First-principles data

- C4H13NO6P2Zn (P-1): r2SCAN+rVV10 E_f -0.9 eV per atom
- C₄O₈N₈Cl₄ (P2₁/c, No. 14): r2SCAN+rVV10 E_f 0.1 eV per atom
- BaY₂CoO₅ (Pnma, No. 62): r2SCAN+U E_f -3.1 eV per atom
- GST124 (GeSb₂Te₄) (I4̄m2, No. 119): HSE06 (remark: doubtful: it includes the strain energy of another functional's geometry) E_f 0.0 eV per atom; vs expt.: GeSb2Te4 (phase not stated): formation enthalpy = -92 kJ/mol
- Y4Ir7Ge6 (Im-3m): PBEsol E_f -0.9 eV per atom
- CuNi₃V₄Te₈ (Pm, No. 6): r2SCAN+rVV10 E_f -0.4 eV per atom
- Mg2Sc2N2SO (I4/mmm): r2SCAN E_f -2.0 eV per atom
- Y₃NTe₃ (P2₁/c, No. 14): HSE06 E_f -1.7 eV per atom
- Y2MnRu2 (Immm): MACE-MPA-0 (machine-learned potential) E_f -0.3 eV per atom
- CrMo₂Te₆ (C2/m, No. 12): r2SCAN+rVV10 E_f -0.3 eV per atom
- Sn₂TeAt₂ (R3̄m, No. 166): r2SCAN+rVV10 E_f -0.3 eV per atom
- Sc₃ReN₄ (Pm3̄m, No. 221): PBEsol E_f -1.4 eV per atom